DFT results

Crystal & Theory & Remark & Result \\
\hline
Si$_{0.5}$Ge$_{0.40625}$Sn$_{0.09375}$/Si$_{1-x}$Ge$_x$ (x = 0.3125) heterojunction, coherently strained to (001)-oriented Si$_{0.75}$Ge$_{0.25}$ & HSE06+SOC & - & conduction band step from the first layer to the second layer -0.0264 eV; valence band step from the second layer to the first layer 0.421 eV; computed bandgap of the first layer 0.615 eV; computed bandgap of the second layer 1.01 eV \\
In$_{0.875}$Al$_{0.125}$As$_{0.625}$P$_{0.375}$/InP heterojunction, coherently strained to (001)-oriented InP & HSE06+SOC & - & conduction band step from the first layer to the second layer 0.125 eV; valence band step from the second layer to the first layer 0.297 eV; computed bandgap of the first layer 0.963 eV; computed bandgap of the second layer 1.384 eV \\
InP/In$_x$Al$_{1-x}$P (x = 0.75) heterojunction, coherently strained to (001)-oriented InP & HSE06+SOC & - & conduction band step from the first layer to the second layer 0.330 eV; valence band step from the second layer to the first layer 0.044 eV; computed bandgap of the first layer 1.384 eV; computed bandgap of the second layer 1.759 eV \\
In$_{0.4375}$Ga$_{0.5625}$As$_{0.5625}$P$_{0.4375}$/AlAs$_{1-x}$P$_x$ (x = 0.25) heterojunction, coherently strained to (001)-oriented GaAs & HSE06+SOC & - & conduction band step from the first layer to the second layer 0.0981 eV; valence band step from the second layer to the first layer 0.561 eV; computed bandgap of the first layer 1.28 eV; computed bandgap of the second layer 1.94 eV \\
In$_{0.8125}$Al$_{0.1875}$As$_{0.1875}$Sb$_{0.8125}$/InSb heterojunction, coherently strained to (110)-oriented InSb & HSE06+SOC & a layer has next to no gap & conduction band step from the first layer to the second layer 0.167 eV; valence band step from the second layer to the first layer -0.078 eV; computed bandgap of the first layer -0.012 eV; computed bandgap of the second layer 0.077 eV \\
InP0.8125Sb0.1875/In0.25Ga0.75P0.125Sb0.875 on GaSb(001) & HSE06+SOC & - & conduction band step from the first layer to the second layer 0.338 eV; valence band step from the second layer to the first layer -0.544 eV; computed bandgap of the first layer 0.658 eV; computed bandgap of the second layer 0.452 eV \\
Si$_{1-x}$Ge$_x$ (x = 0.75)/Si$_{0.71875}$Ge$_{0.25}$Sn$_{0.03125}$ heterojunction, coherently strained to (001)-oriented Si$_{0.25}$Ge$_{0.75}$ & HSE06+SOC & - & conduction band step from the first layer to the second layer -0.417 eV; valence band step from the second layer to the first layer 0.260 eV; computed bandgap of the first layer 0.925 eV; computed bandgap of the second layer 0.768 eV \\
K0.5Ag0.5NbO3/Ca0.5Pb0.5ZrO3 on K0.5Ag0.5NbO3(001) & a dielectric-dependent hybrid+SOC & this method failed a lab check: barrier for electrons & conduction band step from the first layer to the second layer 2.289 eV \\
Hg0.125Zn0.875Se0.625Te0.375/In0.0625Al0.1875Ga0.75As0.375P0.0625Sb0.5625 on InP(110) & HSE06+SOC & this method failed a lab check: barrier for electrons & conduction band step from the first layer to the second layer 0.219 eV \\
Hg$_x$Cd$_{1-x}$S (x = 0.4375)/MgS$_{1-x}$Se$_x$ (x = 0.5625) heterojunction, coherently strained to (001)-oriented InP & HSE06+SOC & - & conduction band step from the first layer to the second layer 1.81 eV; valence band step from the second layer to the first layer 0.653 eV; computed bandgap of the first layer 1.27 eV; computed bandgap of the second layer 3.73 eV \\
In$_x$Al$_{1-x}$As (x = 0.75)/In$_{0.1875}$Al$_{0.8125}$As$_{0.375}$Sb$_{0.625}$ heterojunction, coherently strained to (001)-oriented In$_{0.75}$Al$_{0.25}$As & HSE06+SOC & - & conduction band step from the first layer to the second layer 0.941 eV; valence band step from the second layer to the first layer -0.310 eV; computed bandgap of the first layer 0.851 eV; computed bandgap of the second layer 1.48 eV \\
In$_x$Ga$_{1-x}$As (x = 0.75)/In$_x$Ga$_{1-x}$P (x = 0.6875) heterojunction, coherently strained to (001)-oriented InP & HSE06+SOC & - & conduction band step from the first layer to the second layer 0.505 eV; valence band step from the second layer to the first layer 0.376 eV; computed bandgap of the first layer 0.448 eV; computed bandgap of the second layer 1.329 eV \\
ZnS$_{1-x}$Se$_x$ (x = 0.125)/Al$_x$Ga$_{1-x}$P (x = 0.75) heterojunction, coherently strained to (110)-oriented AlP & HSE06+SOC & this method failed a lab check: barrier for electrons & conduction band step from the first layer to the second layer -0.162 eV \\
GaAs$_{1-x}$Sb$_x$ (x = 0.875)/GaSb heterojunction, coherently strained to (001)-oriented AlP$_{0.1875}$Sb$_{0.8125}$ & HSE06+SOC & - & conduction band step from the first layer to the second layer 0.167 eV; valence band step from the second layer to the first layer -0.099 eV; computed bandgap of the first layer 0.586 eV; computed bandgap of the second layer 0.654 eV \\
Cd$_{0.4375}$Mg$_{0.5625}$S$_{0.9375}$Se$_{0.0625}$/MgS heterojunction, coherently strained to (110)-oriented Cd$_{0.4375}$Mg$_{0.5625}$S$_{0.9375}$Se$_{0.0625}$ & HSE06+SOC & - & conduction band step from the first layer to the second layer 0.665 eV; valence band step from the second layer to the first layer 0.489 eV; computed bandgap of the first layer 3.14 eV; computed bandgap of the second layer 4.30 eV \\
Si$_{1-x}$Ge$_x$ (x = 0.4375)/Si$_{1-x}$Ge$_x$ (x = 0.03125) heterojunction, coherently strained to (001)-oriented Si$_{0.75}$Ge$_{0.25}$ & HSE06+SOC & - & conduction band step from the first layer to the second layer -0.286 eV; valence band step from the second layer to the first layer 0.321 eV; computed bandgap of the first layer 0.936 eV; computed bandgap of the second layer 0.970 eV \\
AlP/Al$_x$Ga$_{1-x}$P (x = 0.8125) heterojunction, coherently strained to (001)-oriented GaP & HSE06+SOC & - & conduction band step from the first layer to the second layer 0.110 eV; valence band step from the second layer to the first layer -0.106 eV; computed bandgap of the first layer 2.204 eV; computed bandgap of the second layer 2.208 eV \\
In0.125Ga0.875As/In0.0625Al0.9375As0.9375Sb0.0625 on GaAs0.9375P0.0625(001) & HSE06+SOC & - & conduction band step from the first layer to the second layer 0.222 eV; valence band step from the second layer to the first layer 0.424 eV; computed bandgap of the first layer 1.097 eV; computed bandgap of the second layer 1.743 eV \\
Al$_x$Ga$_{1-x}$P (x = 0.9375)/GaP heterojunction, coherently strained to (001)-oriented GaP & HSE06+SOC & - & conduction band step from the first layer to the second layer 0.572 eV; valence band step from the second layer to the first layer -0.557 eV; computed bandgap of the first layer 2.20 eV; computed bandgap of the second layer 2.22 eV \\
SrZr$_x$Ge$_{1-x}$O$_3$ (x = 0.5)/AgTa$_x$Nb$_{1-x}$O$_3$ (x = 0.25) heterojunction, coherently strained to (001)-oriented AgTa$_{0.25}$Nb$_{0.75}$O$_3$ & a dielectric-dependent hybrid+SOC & this method failed a lab check: barrier for electrons & conduction band step from the first layer to the second layer -3.202 eV \\
In$_{0.5625}$Ga$_{0.4375}$As$_{0.0625}$P$_{0.9375}$/GaAs heterojunction, coherently strained to (001)-oriented GaAs & HSE06+SOC & - & conduction band step from the first layer to the second layer -0.070 eV; valence band step from the second layer to the first layer -0.392 eV; computed bandgap of the first layer 1.766 eV; computed bandgap of the second layer 1.304 eV \\
β-AlGaO$_3$/β-AlIn$_x$Ga$_{1-x}$O$_3$ (x = 0.25) heterojunction, coherently strained to ($\bar{2}$01)-oriented β-AlGaO$_3$ & a dielectric-dependent hybrid+SOC & - & conduction band step from the first layer to the second layer -0.263 eV; computed bandgap of the first layer 6.335 eV; computed bandgap of the second layer 5.849 eV \\
InAs0.5Sb0.5/InAs0.375Sb0.625 on InP0.375Sb0.625(001) & HSE06+SOC & a layer has next to no gap & conduction band step from the first layer to the second layer 0.026 eV; valence band step from the second layer to the first layer -0.117 eV; computed bandgap of the first layer 0.069 eV; computed bandgap of the second layer -0.023 eV \\
Zn$_x$Mg$_{1-x}$Se (x = 0.75)/Ge heterojunction, coherently strained to (110)-oriented Ge & HSE06+SOC & this method failed a lab check: barrier for electrons & conduction band step from the first layer to the second layer -0.119 eV \\
Ge$_{1-x}$Sn$_x$ (x = 0.125)/Si$_{1-x}$Ge$_x$ (x = 0.375) heterojunction, coherently strained to (001)-oriented Si$_{0.5}$Ge$_{0.5}$ & HSE06+SOC & - & conduction band step from the first layer to the second layer -0.231 eV; valence band step from the second layer to the first layer 0.857 eV; computed bandgap of the second layer 0.920 eV \\
In0.1875Ga0.8125Sb/Al0.0625Ga0.9375Sb on In0.1875Ga0.8125Sb(001) & HSE06+SOC & - & conduction band step from the first layer to the second layer 0.111 eV; valence band step from the second layer to the first layer -0.005 eV; computed bandgap of the first layer 0.372 eV; computed bandgap of the second layer 0.477 eV \\
β-Al$_{0.25}$In$_{0.5}$Ga$_{1.25}$O$_3$/β-(In$_x$Ga$_{1-x}$)$_2$O$_3$ (x = 0.125) heterojunction, coherently strained to (010)-oriented β-Al$_{0.25}$In$_{0.5}$Ga$_{1.25}$O$_3$ & a dielectric-dependent hybrid+SOC & - & conduction band step from the first layer to the second layer 0.00547 eV; computed bandgap of the first layer 4.54 eV; computed bandgap of the second layer 4.65 eV \\
InAs$_{1-x}$P$_x$ (x = 0.5625)/In$_x$Al$_{1-x}$As (x = 0.625) heterojunction, coherently strained to (001)-oriented InP & HSE06+SOC & - & conduction band step from the first layer to the second layer 0.255 eV; valence band step from the second layer to the first layer -0.003 eV; computed bandgap of the first layer 0.896 eV; computed bandgap of the second layer 1.149 eV \\
GaSb/Al$_x$Ga$_{1-x}$Sb (x = 0.5) heterojunction, coherently strained to (001)-oriented Al$_{0.5}$Ga$_{0.5}$Sb & HSE06+SOC & - & conduction band step from the first layer to the second layer 0.399 eV; valence band step from the second layer to the first layer 0.258 eV; computed bandgap of the first layer 0.533 eV; computed bandgap of the second layer 1.190 eV \\
AlSb/In0.5625Ga0.4375As0.375Sb0.625 on GaSb(001) & HSE06+SOC & - & conduction band step from the first layer to the second layer -0.925 eV; valence band step from the second layer to the first layer -0.302 eV; computed bandgap of the first layer 1.456 eV; computed bandgap of the second layer 0.229 eV \\
Al$_x$Ga$_{1-x}$As (x = 0.6875)/MgS heterojunction, coherently strained to (110)-oriented Ge & HSE06+SOC & this method failed a lab check: barrier for electrons & conduction band step from the first layer to the second layer 0.102 eV \\
CdSe/MgSe heterojunction, coherently strained to (001)-oriented GaSb & HSE06+SOC & - & conduction band step from the first layer to the second layer 1.27 eV; valence band step from the second layer to the first layer 0.703 eV; computed bandgap of the first layer 1.39 eV; computed bandgap of the second layer 3.36 eV \\